Calculated properties

crystal & space group & case & theory & result \\
\hline
In$_{2}$Ti$_{6}$O & #12 & - & r2SCAN, harmonic & vibrational entropy at 298 K by r2SCAN 249.3 J/(mol K); highest phonon at Γ without the LO shift by r2SCAN 477 cm⁻¹; most imaginary phonon (negative, or 0 if there is none) by r2SCAN 0 cm⁻¹; lowest optical phonon at Γ (negative if imaginary) by r2SCAN 98 cm⁻¹; mean phonon frequency by r2SCAN 217 cm⁻¹; zero-point energy by r2SCAN 40.4 meV per atom \\
Pd$_{4}$Eu$_{2}$LiSi$_{3}$ & #115 & - & DFT-r2SCAN & energy above hull 0.0 meV/atom; cohesive energy 4.44 eV/atom; states at Fermi level 0.74 per eV per atom; unenhanced Sommerfeld coefficient 17.3 mJ/(mol K²); density 7.59 g/cm³ \\
CaY2Pd3Al3 & Amm2 & element: Al & a learned potential, harmonic, at constant volume, without any electrons' part, on a structure that the potential relaxed and DFT didn't & harmonic heat capacity at 298 K by a learned potential 212.4 J/(mol K) \\
VRuPtAu & Pmmm & - & PBEsol+DMFT & electronic heat capacity coefficient γ 20.540 mJ/(mol K²) \\
La5NiAg4 & P4/mmm & - & DFT-r2SCAN & energy above hull 33 meV/atom; cohesive energy 3.81 eV/atom; states at Fermi level 0.87 per eV per atom; unenhanced Sommerfeld coefficient 20.6 mJ/(mol K²); density 7.42 g/cm³ \\
La2Mg15Al2 & R-3m & - & DFT-r2SCAN & energy above hull 43 meV/atom; cohesive energy 2.23 eV/atom; states at Fermi level 0.28 per eV per atom; unenhanced Sommerfeld coefficient 12.3 mJ/(mol K²); density 2.56 g/cm³ \\
PdNi$_{3}$Si$_{4}$ & #11 & - & DFT-r2SCAN & energy above hull 32 meV/atom; cohesive energy 5.05 eV/atom; states at Fermi level 0.27 per eV per atom; unenhanced Sommerfeld coefficient 5.12 mJ/(mol K²); density 6.48 g/cm³ \\
Ga$_{4}$PtRhY$_{2}$ & #38 & - & DFT-r2SCAN & energy above hull 23 meV/atom; cohesive energy 4.77 eV/atom; states at Fermi level 0.49 per eV per atom; unenhanced Sommerfeld coefficient 9.36 mJ/(mol K²); density 8.59 g/cm³; formation energy with spin-orbit coupling -0.927 eV/atom \\
InSe$_{3}$ & #1 & - & r2SCAN+rVV10 & vibrational entropy (50 K) 30.8 J/(mol K); vibrational entropy (100 K) 71.2 J/(mol K); vibrational entropy (200 K) 128.8 J/(mol K); vibrational entropy (298 K) 166.4 J/(mol K); vibrational entropy (600 K) 234.4 J/(mol K); vibrational entropy (1000 K) 285.2 J/(mol K) \\
Rh$_{7}$Mg & #225 & - & DFT-r2SCAN & energy above hull 0.0 meV/atom; cohesive energy 5.12 eV/atom; states at Fermi level 0.98 per eV per atom; unenhanced Sommerfeld coefficient 18.48 mJ/(mol K²); density 11.15 g/cm³ \\
Zn$_{4}$RuTi$_{5}$ & #123 & - & DFT-r2SCAN & energy above hull 35 meV/atom; cohesive energy 3.90 eV/atom; states at Fermi level 0.32 per eV per atom; unenhanced Sommerfeld coefficient 7.5 mJ/(mol K²); density 6.64 g/cm³ \\
Ba$_{6}$TlI$_{5}$ & #12 & - & r2SCAN+rVV10 & energy above hull 0.0 meV/atom; cohesive energy 3.37 eV/atom; states at Fermi level 0.42 per eV per atom; unenhanced Sommerfeld coefficient 11.8 mJ/(mol K²); density 5.31 g/cm³; formation energy with spin-orbit coupling -1.456 eV/atom \\
Co$_{3}$SnGe$_{2}$ & #191 & - & PBEsol+DMFT & electronic heat capacity coefficient γ 5.898 mJ/(mol K²) \\
Au$_{6}$HfMg & #12 & - & DFT-r2SCAN & energy above hull 26 meV/atom; cohesive energy 4.01 eV/atom; states at Fermi level 0.32 per eV per atom; unenhanced Sommerfeld coefficient 6.00 mJ/(mol K²); density 16.27 g/cm³; formation energy with spin-orbit coupling -0.453 eV/atom \\
CrNi14Cu & P4/mmm & - & DFT-r2SCAN & energy above hull 34 meV/atom; cohesive energy 4.50 eV/atom; states at Fermi level 1.12 per eV per atom; unenhanced Sommerfeld coefficient 42.1 mJ/(mol K²); density 9.08 g/cm³ \\
RhCoP & #62 & - & DFT-r2SCAN & energy above hull 69 meV/atom; cohesive energy 5.10 eV/atom; states at Fermi level 0.55 per eV per atom; unenhanced Sommerfeld coefficient 3.87 mJ/(mol K²); density 9.17 g/cm³ \\
Co2Ir & C2/m & - & DFT-r2SCAN & energy above hull 51 meV/atom; cohesive energy 5.47 eV/atom; states at Fermi level 0.83 per eV per atom; unenhanced Sommerfeld coefficient 5.82 mJ/(mol K²); density 13.91 g/cm³; formation energy with spin-orbit coupling 0.049 eV/atom \\
S$_{3}$SeVW & P3m1, #156 & +1% (0001) biaxial strain & PBEsol+DMFT & electronic heat capacity coefficient γ 13.020 mJ/(mol K²) \\
Sc$_{6}$O$_{5}$ & #12 & - & r2SCAN, harmonic, at constant volume & harmonic heat capacity at 298 K by r2SCAN 228 J/(mol K) \\
Cu$_{3}$PdBa$_{4}$ & #25 & - & DFT-r2SCAN & energy above hull 54 meV/atom; cohesive energy 3.13 eV/atom; states at Fermi level 0.75 per eV per atom; unenhanced Sommerfeld coefficient 14.16 mJ/(mol K²); density 5.42 g/cm³ \\
Ir$_{9}$NbTi$_{2}$ & #164 & - & DFT-PBEsol & mean linear thermal expansion coefficient at 300 K 6.268 10⁻⁶/K; mean Grüneisen parameter at 300 K 2.266; heat capacity at constant pressure at 300 K 291.4 J/(mol K); entropy at 298.15 K 391.8 J/(mol K) \\
Sn$_{2}$CuPt & #164 & - & DFT-r2SCAN & energy above hull 7 meV/atom; cohesive energy 4.35 eV/atom; states at Fermi level 0.34 per eV per atom; unenhanced Sommerfeld coefficient 3.16 mJ/(mol K²); density 10.56 g/cm³; formation energy with spin-orbit coupling -0.305 eV/atom \\
W$_{2}$YLaC$_{3}$ & #8 & - & DFT-r2SCAN & energy above hull 44 meV/atom; cohesive energy 6.99 eV/atom; states at Fermi level 0.25 per eV per atom; unenhanced Sommerfeld coefficient 4.06 mJ/(mol K²); density 9.54 g/cm³; formation energy with spin-orbit coupling -0.292 eV/atom \\
Bi$_{2}$RhCa$_{6}$ & #189 & - & r2SCAN+rVV10 & energy above hull 39 meV/atom; cohesive energy 3.39 eV/atom; states at Fermi level 0.26 per eV per atom; unenhanced Sommerfeld coefficient 5.58 mJ/(mol K²); density 4.68 g/cm³; formation energy with spin-orbit coupling -0.687 eV/atom \\